First-principles data

r2SCAN+rVV10 run on V2GaC(0001) on top of As2Te3(100) finished: smallest cross-interface atomic separation = 2.44 angstrom, interfacial dipole shift = 0.54 eV
r2SCAN meta-GGA run on intermetallic CaY2Pd2 (P4/mbm, no. 127) finished: V/N = 24.4 Å³/atom
r2SCAN meta-GGA run on intermetallic Ca3Sn5 (Cmcm, no. 63) finished: NN Sn–Sn separation = 3.02 angstrom, d_NN(Ca–Sn) = 3.17 angstrom
r2SCAN meta-GGA run on Zr3AuC2 (zirconium gold carbide) (P63/mmc, no. 194) finished: partial DOS of Zr 4d states at E_F per eV and Zr atom = 0.67, partial DOS of Au 5d states at E_F per eV and Au atom = 0.096, partial DOS of C 2p states at E_F per eV and C atom = 0.12
PBE0 run on monoclinic ZrO2 (P21/c), C on O's site finished: metastable charge-state transition level (3+/2+) referenced to the VBM = 3.44 eV, metastable charge-state transition level (2+/+) referenced to the VBM = 3.27 eV, metastable charge-state transition level (+/0) referenced to the VBM = 3.40 eV, metastable charge-state transition level (0/-) referenced to the VBM = 3.43 eV, metastable charge-state transition level (-/2-) referenced to the VBM = 3.15 eV
r2SCAN+rVV10 run on intermetallic Ca4Pt (Cmce, no. 64) finished: average Bader volume per Ca atom = 29.4 Å^3, average Bader volume per Pt atom = 63.2 Å^3
r2SCAN with HSE06 band edges run on V3Si/Si(001), with interfacial Au (remark: this method failed its lab check) finished: n-type Schottky barrier = 0.58 eV, p-type Schottky barrier = 0.54 eV
DFT-LDA run on intermetallic NbCuZn (Cmcm, no. 63) finished: density of electronic states g(E) within roughly 0.2 eV on either side of the Fermi level = 0.675 states/eV per atom
r2SCAN meta-GGA run on ZnMnIrO6 (zinc manganese iridium oxide) (P-31c, no. 163), 193Ir Mössbauer effect finished: Ir Mössbauer isomer shift with respect to iridium metal = 0.74 mm/s
r2SCAN+U+rVV10 run on Cs2KMn3Cl9 (cesium potassium manganese chloride) (R3m, no. 160) finished: net magnetic moment μ = 0.00 μ_B/atom
r2SCAN meta-GGA run on K4NaCu3F12 (potassium sodium copper fluoride) (Im-3m, no. 229) finished: d_NN(Cu–F) = 1.86 angstrom, d_NN(Na–F) = 2.19 angstrom, d_NN(K–F) = 2.87 angstrom
r2SCAN+rVV10 run on Rb2CuBr2Cl2 (Cmce), (001) surface, ending in Cl over Rb2CuBr2, from the bulk band edges finished: E_vac − E_VBM = 6.34 eV